Calculated properties

compound; symmetry; theory; result
chalcopyrite CdSnP2; I-42d; r²SCAN; unit cell volume (16 atoms) 408.2 Å³
P₂O₂Se; I4/mmm; vdW-DF-cx; unit cell volume (Z = 2) 128.4 Å³
Li₂RbCsS₂; P4mm; SevenNet-l3i5 (machine-learned potential); volume of the conventional unit cell (6 atoms) 154.0 Å³
Fe₅V₂; P6/mmm; r²SCAN; unit cell volume (Z = 1) 88.13 Å³